Mg3 Sn4 Sr2 Zn1 in #115; DFT (r2SCAN); D_calc: 4.84 g cm⁻³
Ge1 Y2 in #189; r²SCAN+rVV10; D_calc: 5.42 g cm⁻³; energy relative to the most stable decomposition products: 38 meV/atom; crystal binding energy relative to isolated atoms: 5.05 eV/atom; electronic density of states at the Fermi level N(EF): 0.32 per eV per atom
In1 Pd2 Se3 in #164; r²SCAN+rVV10; D_calc: 7.55 g cm⁻³; energy relative to the most stable decomposition products: 38 meV/atom; crystal binding energy relative to isolated atoms: 3.73 eV/atom; electronic density of states at the Fermi level N(EF): 0.40 per eV per atom
KLiSe6At2 in R3; DFT (r2SCAN); D_calc: 4.144 g cm⁻³; mean nearest-neighbour distance: 2.690 Å; a-axis length: 7.010 Å; unit-cell parameter c: 26.55 Å; average of the 6 shortest interatomic distances from the Li site: 2.895 Å
Bi1 Pd2 Sn1 in #59; r²SCAN+rVV10; D_calc: 10.67 g cm⁻³; energy relative to the most stable decomposition products: 18 meV/atom; crystal binding energy relative to isolated atoms: 4.13 eV/atom; electronic density of states at the Fermi level N(EF): 0.47 per eV per atom
Bi1 Nb1 O6 Ti1 in #33; DFT (r2SCAN); D_calc: 6.67 g cm⁻³; energy relative to the most stable decomposition products: 12 meV/atom; crystal binding energy relative to isolated atoms: 6.02 eV/atom
Ga3 In2 N1 O6 in #44; DFT (r2SCAN); D_calc: 5.94 g cm⁻³; energy relative to the most stable decomposition products: 70 meV/atom; crystal binding energy relative to isolated atoms: 4.61 eV/atom
Zr5AlSb3 in P63/mcm; DFT (r2SCAN); D_calc: 7.37 g cm⁻³; energy relative to the most stable decomposition products: -11 meV/atom; crystal binding energy relative to isolated atoms: 5.21 eV/atom; electronic density of states at the Fermi level N(EF): 0.46 per eV per atom
Gd8 Nb7 O32 V1 in #5; DFT (r2SCAN); D_calc: 6.74 g cm⁻³; energy relative to the most stable decomposition products: 8 meV/atom; crystal binding energy relative to isolated atoms: 6.98 eV/atom
Al3 Np1 in #221; DFT (r2SCAN); D_calc: 6.80 g cm⁻³; vs observed: density 6.817 g/cm³ (X-ray density)
Cl1 In1 N1 Zr1 in #164; DFT (r2SCAN); D_calc: 4.67 g cm⁻³; crystal binding energy relative to isolated atoms: 5.04 eV/atom; electronic density of states at the Fermi level N(EF): 0.241 per eV per atom
In1 Sn1 Te1 in #166; optB86b-vdW; D_calc: 5.51 g cm⁻³; energy relative to the most stable decomposition products: 46 meV/atom; electronic density of states at the Fermi level N(EF): 0.01 per eV per atom
amorphous As20Ge21S59; r²SCAN+rVV10 (remark: a learned potential made the glass); material density: 3.01 g cm⁻³
amorphous Ta0.7Zr0.3O2.35; r²SCAN+rVV10 (remark: a learned potential made the glass); material density: 7.12 g cm⁻³
amorphous Hf0.86La0.14O1.93; r²SCAN+rVV10 (remark: a learned potential made the glass); material density: 8.985 g cm⁻³; modulus of elasticity: 140.829 GPa; cation coordination number (mean): 6.532; bond length (mean): 2.167 Å; ΔE_form: -3.755 eV/atom
amorphous Sn0.36Zr0.26Mg0.2Ga0.18O1.71; r²SCAN+rVV10 (remark: a learned potential made the glass); material density: 5.44 g cm⁻³
amorphous Al0.59Zr0.41O1.705; r²SCAN+rVV10 (remark: a learned potential made the glass); material density: 4.31 g cm⁻³
Fe2 O5 Te1 in #14; r²SCAN+U; D_calc: 5.24 g cm⁻³; energy relative to the most stable decomposition products: 1 meV/atom
Hf2TaC2N in P4/nmm; DFT (r2SCAN); D_calc: 13.61 g cm⁻³; energy relative to the most stable decomposition products: 38 meV/atom; crystal binding energy relative to isolated atoms: 8.03 eV/atom; electronic density of states at the Fermi level N(EF): 0.28 per eV per atom
Co1 N5 Ti2 W1 in #8; DFT (r2SCAN); D_calc: 7.40 g cm⁻³; crystal binding energy relative to isolated atoms: 6.08 eV/atom; electronic density of states at the Fermi level N(EF): 0.14 per eV per atom
Ag2 La1 O6 Te1 in #14; DFT (r2SCAN); D_calc: 7.02 g cm⁻³
amorphous Hf74Al26 oxide; r²SCAN+rVV10 (remark: a learned potential made the glass); material density: 8.257 g cm⁻³; modulus of elasticity: 152.059 GPa; cation coordination number (mean): 6.033; bond length (mean): 2.053 Å; ΔE_form: -3.601 eV/atom
elemental thallium (Tl) in #229, no spin; r²SCAN+rVV10; D_calc: 11.69 g cm⁻³; crystal binding energy relative to isolated atoms: 2.35 eV/atom; electronic density of states at the Fermi level N(EF): 0.438 per eV per atom; vs observed: Tl (P63/mmc): cohesive energy 1.87 eV per atom (0 K); Tl (β, Im-3m): density 11.54 g/cm³
Mo1 O7 V2 in #198; r²SCAN+U; D_calc: 3.10 g cm⁻³; energy relative to the most stable decomposition products: 36 meV/atom